With r²SCAN, we obtain for cubic CdSn3Te4 (cadmium tin telluride) [Pm-3m, #221] an elastic Debye temperature of 216.1 K.
Calculations on tetragonal YTi2CoIr intermetallic [I4mm, #107] with r²SCAN yield a shear modulus of 42.1 GPa, a Young's modulus of 115 GPa, a Poisson ratio of 0.36, a density of 8.09 g/cm³, a hydrostatic bulk modulus of 141 GPa and a universal anisotropy index of 0.43.
With r²SCAN, we obtain for orthorhombic ScCuP2 (scandium copper phosphide) [Fmm2, #42] a plasma frequency of 3.42 eV, a rms Fermi velocity of 6.62 ×10⁵ m/s, a resistivity times mean free path of 30.9 ×10⁻¹⁶ Ω m², a lowest plasma frequency of 1.69 eV, a highest plasma frequency of 5.05 eV and a resistivity times mean free path along best axis of 16.2 ×10⁻¹⁶ Ω m².
Calculations on trigonal SnTiS2Se2 [P3m1, #156] (at 6 gigapascals) with HSE06 yield a computed smallest direct gap of 0.645 eV.
With r²SCAN, we obtain for TiCoRhSi [F-43m] a volume of 12.9 Å³/atom.
Calculations on rhombohedral La2CoAlO6 (lanthanum cobalt aluminum oxide) [R-3, #148] with LDA (remark: doubtful: it includes the strain energy of another functional's geometry) yield an energy of formation of -3.09 eV/atom.
Calculations on orthorhombic Sn5Si (tin silicide) [Imm2, #44] with r²SCAN yield a volume of 32.5 Å³/atom.
Calculations on substitutional Mg on the Y site (MgY) in monoclinic yttrium oxide fluoride [P2_1/c, #14] with r2SCAN with HSE06 band edges yield a zero phonon line (electron capture at charge 0) of 5.45 eV, a relaxation energy (electron capture at charge 0) of 1.11 eV, a mean phonon energy (electron capture at charge 0) of 54 meV, a lower bound on the Huang Rhys factor (electron capture at charge 0) of 20.7, a classical barrier to nonradiative capture (electron capture at charge 0) of 4.22 eV and an emission peak if radiative (electron capture at charge 0) of 4.34 eV.
Calculations on rhombohedral Mg2Am3Sb3O14 [R-3m, #166] with r²SCAN yield a site moments (Am) of 5.44 μB.
Calculations on monoclinic indium orthotantalate with HSE06+BSE yield a binding energy of the lowest direct exciton of 0.538 eV, an energy of the lowest bright exciton of 5.040 eV and a refractive index at 589 nm with excitons of 2.232.
In experiments on Ba2GeO4 (orthorhombic, Pnma), the refractive index is 1.87 (at 589 nm, greatest principal value). Calculations on tetragonal dibarium germanate [I4/mmm, #139] with HSE06+BSE yield a binding energy of the lowest direct exciton of 0.555 eV, an energy of the lowest bright exciton of 4.047 eV and a refractive index at 589 nm with excitons of 2.118.
With r²SCAN, we obtain for monoclinic K2HoScS4 (potassium holmium scandium sulfide) [P2/m, #10] (remark: 4f levels left out) an energy above hull of 9 meV/atom and a density of 3.56 g/cm³.